1. C₁₀H₁₀MnN₈O₆ in P1̄: r2SCAN+rVV10 formation energy -0.46 eV per atom
2. ScZr₃O in Pm3̄m: HSE06 formation energy -1.12 eV per atom
3. In₅Bi₂Te in I4/mcm, spin-restricted: r2SCAN+rVV10 formation energy -0.05 eV per atom
4. LiCuIn2Te4 in I-4: r2SCAN+rVV10 formation energy -0.53 eV per atom
5. CaTi(BO₃)₂ in R3̄: r2SCAN formation energy -3.04 eV per atom
6. In₂Ga₂PAs₃ in R3m: HSE06 (remark: doubtful: it includes the strain energy of another functional's geometry) formation energy -0.37 eV per atom
7. K₂BaPuBr₈ in P2/m: r2SCAN+U formation energy -1.92 eV per atom
8. KIn₂TiBr₆ in P1̄: r2SCAN+U+rVV10 formation energy -1.24 eV per atom